Calculated properties

According to r²SCAN, Ba3O4Sn (Pmn21) has a density of 6.10 g/cm^3.
According to PBEsol+D3(BJ), Mg2C (Fm-3m) (-0.75% biaxial strain in the (001) plane) has a volume of 12.6 Å3/atom.